Na5Sn2 [#166] was studied in r²SCAN, where its shear modulus equals 11.7 GPa, its elastic modulus equals 29.5 GPa, its Poisson coefficient equals 0.27, its density ρ equals 3.11 g/cm³, its bulk modulus B equals 20.9 GPa and its universal elastic anisotropy (AU) equals 5.5.
Dy6ReO12 [#148] was studied in r²SCAN, where its shear modulus equals 52 GPa and its elastic modulus equals 141 GPa.